Calculated properties

r²SCAN run on monoclinic Mg₃Ag₄Ga₂ in C2/m finished: bandwidth of hyperbolic dispersion = 0.00 eV, mean interband ε″ (800–2500 nm) = 45
r2SCAN+rVV10 run on film of LaGa₂(0001) (P6/mmm) on BaCu₂Se₂(101) (Pnma) finished: shortest interatomic distance across the interface = 2.85 angstrom, dipole-induced potential shift at the interface = -0.636 eV
r²SCAN run on tetragonal La₃Ge₆N₁₁ in P4bm, neutral lanthanum vacancy defect (VLa), Wyckoff position 4c at (0.18, 0.68, 0.01), La-rich limit finished: unrelaxed E_form = 11.37 eV, Δμ_tot = 1 μ_B
r2SCAN+rVV10 with HSE06 band edges run on tetragonal MgCd₄Se₅ in I4̄, lithium-for-cadmium substitution (LiCd), at the defect's most favorable μ limit finished: formation energy (charge +1, Fermi level at VBM) = 1.08 eV, formation energy (charge 0, Fermi level at VBM) = 1.10 eV, formation energy (charge -1, Fermi level at VBM) = 1.39 eV
HSE06 run on HfO2 in Pca21, F on O's site next to Sr on Hf's site finished: (−/3−) defect level above the top of the valence band = 5.75 eV, (−/3−) defect level below the bottom of the conduction band = 0.33 eV
r2SCAN+rVV10 run on CsAgUTe3 in Cmcm finished: C11 = 51.7 GPa, C12 = 16.1 GPa, C13 = 9.3 GPa, C22 = 28.3 GPa, C23 = 15.2 GPa, C33 = 74.3 GPa
WC run on orthorhombic Y₂Cu₂Sn in Cmmm finished: D(E) averaged from about 0.2 eV below to about 0.2 eV above EF = 0.711 states/eV per atom
r²SCAN run on hexagonal TiClI₃ in P6₃mc, 3 GPa finished: calculated minimum direct energy gap = 1.771 eV
r2SCAN+rVV10 run on triclinic FeIn₂TeSe₃ in P1 finished: maximum spin moment within an atomic sphere = 3.32 μ_B
r²SCAN run on tetragonal GdB₄ in P4/mbm finished: shortest B–B distance = 1.65 angstrom, shortest Gd–B bond length = 2.74 angstrom
r2SCAN+rVV10 run on monoclinic V₃WCr in C2/m, (001) surface plane, 5.8 Å thick film finished: WF = 3.92 eV
HSE06 + spin-orbit coupling run on trigonal RbAu₃Se₂ in P3̄m1, hole carriers finished: Seebeck coefficient (1e+18 cm⁻³ doping, 300 K) = 422 μV/K, Seebeck coefficient (1e+19 cm⁻³ doping, 300 K) = 238 μV/K, Seebeck coefficient (1e+20 cm⁻³ doping, 300 K) = 110 μV/K, Seebeck coefficient (1e+21 cm⁻³ doping, 300 K) = 30 μV/K
r²SCAN run on tetragonal Y₂Cu₇Al in P4̄m2 finished: partial DOS of Y 4d states at EF per eV and Y atom = 0.87, partial DOS of Cu 3d states at EF per eV and Cu atom = 0.10, partial DOS of Al 3p states at EF per eV and Al atom = 0.61
r²SCAN run on orthorhombic Ca₂Pd₄Bi₃ in Cmce finished: R at λ = 450 nm = 46 %, R at λ = 550 nm = 48 %, R at λ = 633 nm = 56 %, R at λ = 650 nm = 57 %
r²SCAN run on rhombohedral Rb₂Sr(CO₃)₂ in R3̄m finished: magnitude of the O quadrupole coupling constant = 7.57 MHz, frequency of the uppermost O NQR line = 2.01 MHz
r²SCAN run on monoclinic Ac₃Al₄Sn₂ in C2/m finished: unscreened Drude plasma energy = 3.17 eV, minimum unscreened ħω_p over polarizations = 2.55 eV, lowest plasmon frequency = 12.24 eV, −ε′/ε″ (633 nm) = 0.07, solar absorptance at zero transmittance = 46 %, fraction of daylight transmitted by a 10-nm-thick film = 27 %